With DFT (r2SCAN), we obtain for Zr2Cu2Si2AsP (P4mm) a Vzz at the As nucleus of 11.7 ×10²¹ V/m², a η of the EFG at As of 0.00, a size of the As NMR quadrupolar coupling CQ of 87.9 MHz, a frequency of the uppermost As NQR line of 43.9 MHz, a Vzz at the P nucleus of 3.18 ×10²¹ V/m² and a η of the EFG at P of 0.00.
Calculations on MgZnS2 (R3m) with DFT (r2SCAN) yield a pressure derivative of the band gap of 63.6 meV/GPa, a computed hydrostatic deformation potential of the gap (dE_g/dlnV) of -4.31 eV, a computed dE_g^dir/d ln V of -4.31 eV and a bulk modulus of 67.8 GPa.
Experiment gives MoSe2 (P63/mmc) a density of 6.9 g/cm³. Calculations on 2H-molybdenum(IV) selenide (P63/mmc) with rev-vdW-DF2 yield a density ρ of 6.76 g/cm3 and a signed distance to the hull of all other phases (positive above) of 6 meV/atom.
Calculations on TiFeAs (Pnma) (double counting: fixed, bands: pbesol, kelvin: 600) with PBEsol+DMFT at 600 K with a fixed double counting yield a magnetic-ion share of the DMFT DOS at the gap edge where that share is smaller (0 if gapless or if a wide band sets the gap) of 0.00 %.
With hybrid DFT (HSE06), we obtain for C14H16CuN2O6 (P21/c) a magnitude of the largest Cu magnetic moment within atomic spheres of 0.75 Bohr magnetons.
Calculations on Bi2RuAlO6 (R-3) with DFT (PBEsol) yield a near-Fermi-level density of states (DOS, window half-width ≈ 0.2 eV) of 0.443 states/eV per atom, a degree of spin polarisation around EF of -85.91 % and a maximum atom-resolved spin moment of 0.719 Bohr magnetons.
Calculations on MgVO3 (Cmcm) with r2SCAN+U and HSE06 yield an ε(0) of 6.0.
Calculations on Ba2ZrMoO6 (P4/mmm) with r2SCAN+U yield a density ρ of 6.52 g/cm3, a signed distance to the hull of all other phases (positive above) of 17 meV/atom and a density of states at the Fermi energy of 0.08 per eV per atom.
With DFT (r2SCAN), we obtain for Zr3WN6 (Cmc21) a root-mean-square displacement of Zr along one axis at 298 K of 0.061 Å, a root-mean-square displacement of W along one axis at 298 K of 0.054 Å and a root-mean-square displacement of N along one axis at 298 K of 0.073 Å.
Calculations on Cu2MgSnS4 (I-42m) with DFT (r2SCAN) yield an incompressibility of 71 GPa.
With r2SCAN+U, we obtain for Ba3BiFe2O8 (P-3m1) a shear modulus of 37.9 GPa, an elastic modulus of 99.2 GPa, a transverse contraction ratio of 0.31, a density ρ of 6.11 g/cm3, a bulk modulus of 84.9 GPa and a universal anisotropic index of 0.50.
Calculations on Rb2K2HgAs2 (R-3m) with DFT (r2SCAN) yield an electronic band gap at the r2SCAN level without SOC of 1.05 eV.